Calculations on Cu₂SrGeSe₄ (Ama2) with r²SCAN, averaged at 300 K yield a mean hole mass of 1.046 mₑ.

Calculations on SnCrKS₄ (Pm) with r²SCAN+rVV10, averaged at 300 K yield a mean hole mass of 1.23 mₑ.

With r²SCAN+rVV10, averaged at 300 K, we obtain for Bi₂OS₂ (P4/nmm) a mean hole mass of 0.21 mₑ.

Calculations on TaO2I (Cmcm) with r²SCAN, averaged at 300 K yield a mean hole mass of 0.88 mₑ.